First-principles data

formula & symmetry & case & functional & remark & result & lab value \\
\hline
Mo2Fe5AlB2 & P4/mbm & - & DFT-r2SCAN & - & energy above the convex hull 190 meV/atom; energy of cohesion 5.17 eV per atom; electronic DOS g(E$_F$) 0.41 per eV per atom; Sommerfeld constant without mass enhancement 9.6 mJ/(mol K²); crystal density 8.16 g/cm³ & - \\
MoP$_2$ & Cmc2$_1$ & (001) plane strained biaxially by -0.8% & PBEsol+DMFT & - & electronic specific-heat coefficient γ 1.344 mJ/(mol K²) & - \\
Sr$_5$Te$_6$Y & C2/m & - & r2SCAN+rVV10 & - & energy above the convex hull 29 meV/atom; energy of cohesion 4.36 eV per atom; electronic DOS g(E$_F$) 0.25 per eV per atom; Sommerfeld constant without mass enhancement 7.0 mJ/(mol K²); crystal density 5.09 g/cm³; ΔH$_f$ (incl. SOC) -1.926 eV per atom & - \\
Au-alloyed Cu$_9$Al$_4$ (Au site fraction 4/36 on the Cu sublattice) & - & - & DFT-r2SCAN & - & ΔV/V on formation from the elements -3.58 %; enthalpy of formation from the elements -0.244 eV/atom; decomposition energy (compound minus competing phases) 0.00088 eV/atom & - \\
NdMgSi2 & I41/amd & - & DFT-r2SCAN & - & S$_{vib}$(50 K) 8.4 J/(mol K); S$_{vib}$(100 K) 32.8 J/(mol K); S$_{vib}$(200 K) 78.8 J/(mol K); S$_{vib}$(298 K) 112.8 J/(mol K); S$_{vib}$(600 K) 178.8 J/(mol K); S$_{vib}$(1000 K) 228.8 J/(mol K) & - \\
Cu$_4$MnPt$_4$ & I4/mmm & - & DFT-r2SCAN & - & energy above the convex hull 62 meV/atom; energy of cohesion 4.87 eV per atom; electronic DOS g(E$_F$) 0.51 per eV per atom; Sommerfeld constant without mass enhancement 10.80 mJ/(mol K²); crystal density 14.84 g/cm³; ΔH$_f$ (incl. SOC) -0.237 eV per atom & - \\
BaO$_6$PdW & P312 & - & DFT-r2SCAN & - & S$_{vib}$(50 K) 23.4 J/(mol K); S$_{vib}$(100 K) 63.0 J/(mol K); S$_{vib}$(200 K) 135.9 J/(mol K); S$_{vib}$(298 K) 198.0 J/(mol K); S$_{vib}$(600 K) 332.1 J/(mol K); S$_{vib}$(1000 K) 441.0 J/(mol K) & - \\
tavorite FLiO$_4$PV & - & - & r2SCAN+U & - & S$_{vib}$(50 K) 4.8 J/(mol K); S$_{vib}$(100 K) 24.8 J/(mol K); S$_{vib}$(200 K) 77.6 J/(mol K); S$_{vib}$(298 K) 125.6 J/(mol K); S$_{vib}$(600 K) 236.0 J/(mol K); S$_{vib}$(1000 K) 330.4 J/(mol K) & - \\
F$_4$Sn & I4$_1$/a & - & DFT-r2SCAN & - & S$_{vib}$(50 K) 7.0 J/(mol K); S$_{vib}$(100 K) 25.0 J/(mol K); S$_{vib}$(200 K) 67.0 J/(mol K); S$_{vib}$(298 K) 103.5 J/(mol K); S$_{vib}$(600 K) 181.0 J/(mol K); S$_{vib}$(1000 K) 242.5 J/(mol K) & F4Sn (I4/mmm): standard entropy = 115 J/(mol K) (298.15 K) \\
N$_5$ScZr$_3$ & Cmcm & - & PET-MAD, harmonic, at constant volume, on a structure that the potential relaxed and DFT didn't & - & harmonic vibrational heat capacity at T = 298 K using a machine-learning force field (MLFF) 171.0 J/(mol K) & - \\
Ba$_3$OSn & Imma & - & r2SCAN+rVV10 & - & energy above the convex hull 0.0 meV/atom; energy of cohesion 4.27 eV per atom; electronic DOS g(E$_F$) 0.02 per eV per atom; Sommerfeld constant without mass enhancement 0.25 mJ/(mol K²); crystal density 5.65 g/cm³; ΔH$_f$ (incl. SOC) -1.677 eV per atom & - \\
MgO$_{20}$V$_8$ & Pm & - & r2SCAN+U+rVV10 & - & S$_{vib}$(50 K) 35 J/(mol K); S$_{vib}$(100 K) 128 J/(mol K); S$_{vib}$(200 K) 339 J/(mol K); S$_{vib}$(298 K) 522 J/(mol K); S$_{vib}$(600 K) 937 J/(mol K); S$_{vib}$(1000 K) 1282 J/(mol K) & - \\
Y8P3OS4 & R-3m & - & DFT-r2SCAN & - & energy above the convex hull 94 meV/atom; energy of cohesion 5.82 eV per atom; electronic DOS g(E$_F$) 0.33 per eV per atom; Sommerfeld constant without mass enhancement 12.3 mJ/(mol K²); crystal density 4.70 g/cm³ & - \\
S$_5$Sc$_2$Sn & C2/m & - & a learned potential, quasi-harmonic to first order, at constant pressure, without any electrons' part, on a structure that the potential relaxed and DFT didn't & - & constant-pressure heat capacity at 300 K from a machine-learning potential 180.8 J/(mol K) & - \\
Be$_3$O$_{12}$SSi$_3$Zn$_4$ & P-43n & - & DFT-r2SCAN & - & S$_{vib}$(50 K) 16 J/(mol K); S$_{vib}$(100 K) 76 J/(mol K); S$_{vib}$(200 K) 214 J/(mol K); S$_{vib}$(298 K) 343 J/(mol K); S$_{vib}$(600 K) 651 J/(mol K); S$_{vib}$(1000 K) 918 J/(mol K) & - \\
CrMo$_2$N$_5$W$_2$ & P3m1 & - & PBEsol+DMFT & - & electronic specific-heat coefficient γ 33.22 mJ/(mol K²) & - \\
AsCrO$_6$V & P4$_2$nm & - & r2SCAN+U & - & S$_{vib}$(50 K) 2.7 J/(mol K); S$_{vib}$(100 K) 16.2 J/(mol K); S$_{vib}$(200 K) 66.6 J/(mol K); S$_{vib}$(298 K) 119.7 J/(mol K); S$_{vib}$(600 K) 246.6 J/(mol K); S$_{vib}$(1000 K) 354.6 J/(mol K) & - \\
pyrite-type PtSb$_2$ & - & element: Sb & r2SCAN+rVV10, harmonic, at constant volume & - & r²SCAN-calculated harmonic lattice heat capacity C$_v$ at 298 K 71.7 J/(mol K) & heat capacity = 68.6 J/(mol K) (298.15 K) \\
melt-quenched amorphous Si$_{0.58}$La$_{0.16}$Ti$_{0.15}$B$_{0.11}$O$_{1.865}$ & - & - & r2SCAN+rVV10 & a learned potential made the glass & phonon entropy at 300 K 1.97 k_B per atom; zero point energy E$_{ZP}$ 94.9 meV/atom & - \\
CuF$_2$MoO$_3$ & P2$_1$/m & - & DFT-r2SCAN & - & S$_{vib}$(50 K) 13.3 J/(mol K); S$_{vib}$(100 K) 42.0 J/(mol K); S$_{vib}$(200 K) 102.2 J/(mol K); S$_{vib}$(298 K) 151.2 J/(mol K); S$_{vib}$(600 K) 256.2 J/(mol K); S$_{vib}$(1000 K) 340.9 J/(mol K) & - \\
ordered Ba$_{0.3}$Sr$_{0.4}$Ca$_{0.3}$ & Pm & - & DFT-r2SCAN & - & energy of cohesion 1.92 eV per atom; electronic DOS g(E$_F$) 0.73 per eV per atom; Sommerfeld constant without mass enhancement 1.73 mJ/(mol K²); crystal density 2.60 g/cm³ & - \\
Co$_3$Ni(11-20) slab & R-3m & 3.7 Å thick film & PBEsol+DMFT & - & electronic specific-heat coefficient γ 130.80 mJ/(mol K²) & - \\
Au-alloyed Pt$_2$Ga (Au site fraction 8/16 on the Pt sublattice) & - & - & DFT-r2SCAN & it fails the test of stability & ΔV/V on formation from the elements -5.32 %; enthalpy of formation from the elements -0.326 eV/atom; decomposition energy (compound minus competing phases) 0.12 eV/atom & - \\
LuO$_{12}$Y$_7$ & I2$_1$2$_1$2$_1$ & - & DFT-r2SCAN & - & isochoric heat capacity C$_V$ at T = 50 K 50 J/(mol K); isochoric heat capacity C$_V$ at T = 100 K 158 J/(mol K); isochoric heat capacity C$_V$ at T = 200 K 326 J/(mol K); isochoric heat capacity C$_V$ at T = 298 K 402 J/(mol K); isochoric heat capacity C$_V$ at T = 600 K 472 J/(mol K); isochoric heat capacity C$_V$ at T = 1000 K 488 J/(mol K) & - \\
C2H6N4O4PRb & Fdd2 & - & r2SCAN+rVV10 & - & isochoric heat capacity C$_V$ at T = 50 K 50 J/(mol K); isochoric heat capacity C$_V$ at T = 100 K 97 J/(mol K); isochoric heat capacity C$_V$ at T = 200 K 158 J/(mol K); isochoric heat capacity C$_V$ at T = 298 K 209 J/(mol K); isochoric heat capacity C$_V$ at T = 600 K 306 J/(mol K); isochoric heat capacity C$_V$ at T = 1000 K 365 J/(mol K) & - \\
Ni$_4$Y$_2$Zr$_3$ & P2$_1$/c & - & DFT-r2SCAN & - & energy above the convex hull 49 meV/atom; energy of cohesion 5.22 eV per atom; electronic DOS g(E$_F$) 0.86 per eV per atom; Sommerfeld constant without mass enhancement 18.36 mJ/(mol K²); crystal density 6.67 g/cm³ & - \\
layered LiCrO2 & R-3m & - & harmonic phonons (r2SCAN+U, with PBEsol+U's Born charges) & - & largest imaginary phonon frequency (r2SCAN+U, reported as negative, 0 if none) 0 cm-1; highest r2SCAN+U phonon frequency 690 cm-1; r²SCAN+U mean phonon frequency ⟨ω⟩ 401 cm-1; first phononic bandgap edge ratio f$_{upper}$/f$_{lower}$ from r2SCAN+U (1 when there is no gap) 1; phonon zero-point energy E$_{ZP}$ from r2SCAN with a Hubbard U correction 74.6 meV/atom; vibrational contribution to the entropy at T = 298 K from r2SCAN with a Hubbard U correction 56.4 J/(mol K) & - \\
Co$_4$Hf$_5$Rh & P4/mmm & - & DFT-r2SCAN & - & energy above the convex hull 12 meV/atom; energy of cohesion 6.12 eV per atom; electronic DOS g(E$_F$) 0.43 per eV per atom; Sommerfeld constant without mass enhancement 10.2 mJ/(mol K²); crystal density 12.61 g/cm³; ΔH$_f$ (incl. SOC) -0.516 eV per atom & - \\
BaRuPF & P4/nmm & - & PBEsol+DMFT & - & electronic specific-heat coefficient γ 3.252 mJ/(mol K²) & - \\
Ni$_4$P$_2$Y & P4$_2$/mnm & - & PBEsol+DMFT at 600 K with a fixed double counting & - & relative DMFT spectral weight of the magnetic ions at the poorer gap edge (taken as 0 for no gap or a gap set by a wide band) 0.00 %; electronic heat capacity coefficient by DMFT 13.65 mJ/(mol K²) & - \\
NbPd & P4/mmm & (110) surface, 11.8 Å film & PBEsol+DMFT & - & electronic specific-heat coefficient γ 5.304 mJ/(mol K²) & - \\
CoMn & P3m1 & (10-10) plane strained biaxially by +1.2% & PBEsol+DMFT & - & electronic specific-heat coefficient γ 13.890 mJ/(mol K²) & - \\